Computed values

A V_Ca× center in hexagonal calcium zinc germanide CaZnGe (No. 194) (24-atom supercell, referenced to the pure elements) was studied in DFT-PBEsol, where its defect formation enthalpy ΔHf equals 3.23 eV.
A V_Mg× center in rhombohedral Ba₂MgB₆O₁₂ (No. 148) (Mg-rich) was studied in DFT (r2SCAN), where its defect formation enthalpy ΔHf equals 11.06 eV.